Simulation summary

r²SCAN + spin-orbit coupling predicts that free carriers (electrons) in Pb3GeO5 in P2_1, no. 4 has a Seebeck coefficient at 600 K (doping 1e+18 per cm³) of -580 μV/K, a Seebeck coefficient at 600 K (doping 1e+19 per cm³) of -383 μV/K, a Seebeck coefficient at 600 K (doping 1e+20 per cm³) of -195 μV/K and a Seebeck coefficient at 600 K (doping 1e+21 per cm³) of -71 μV/K. HSE06 + spin-orbit coupling gives free carriers (electrons) in aragonite-type strontium carbonate a Seebeck coefficient at 600 K (doping 1e+18 per cm³) of -579 μV/K, a Seebeck coefficient at 600 K (doping 1e+19 per cm³) of -382 μV/K, a Seebeck coefficient at 600 K (doping 1e+20 per cm³) of -194 μV/K and a Seebeck coefficient at 600 K (doping 1e+21 per cm³) of -56 μV/K. r²SCAN + spin-orbit coupling gives electrons in wurtzite AlSb in P63mc a Seebeck coefficient at 600 K (doping 1e+18 per cm³) of -692 μV/K, a Seebeck coefficient at 600 K (doping 1e+19 per cm³) of -493 μV/K, a Seebeck coefficient at 600 K (doping 1e+20 per cm³) of -296 μV/K and a Seebeck coefficient at 600 K (doping 1e+21 per cm³) of -113 μV/K. HSE06 + spin-orbit coupling gives free carriers (electrons) in CeHf3O8 in P-1, no. 2 (remark: The electrons are so heavy that they may hop rather than move in bands, which the calculation assumes) a Seebeck coefficient at 600 K (doping 1e+18 per cm³) of -890 μV/K, a Seebeck coefficient at 600 K (doping 1e+19 per cm³) of -692 μV/K, a Seebeck coefficient at 600 K (doping 1e+20 per cm³) of -494 μV/K and a Seebeck coefficient at 600 K (doping 1e+21 per cm³) of -294 μV/K.